Task: estimate the DFT-r2SCAN result for rhombohedral Mg8Au6Al (space group R-3).
Answer: plasma frequency 4.81 eV, root mean square (RMS) electron velocity on the Fermi surface 7.13 ×10⁵ m/s, resistivity–mean free path product (ρλ) 16.6 ×10⁻¹⁶ Ω m², lowest plasma frequency ω_p 4.11 eV, plasma frequency along the direction where it is highest 5.12 eV and ρ × λ (best axis) 15.4 ×10⁻¹⁶ Ω m²

Q: What does DFT-r2SCAN give for tetragonal LaNiPdSn2 (space group P4/nmm)?
A: The plasma frequency is 4.45 eV, the root mean square (RMS) electron velocity on the Fermi surface is 5.06 ×10⁵ m/s, the resistivity–mean free path product (ρλ) is 13.3 ×10⁻¹⁶ Ω m², the lowest plasma frequency ω_p is 3.35 eV, the plasma frequency along the direction where it is highest is 4.92 eV and the ρ × λ (best axis) is 11.1 ×10⁻¹⁶ Ω m².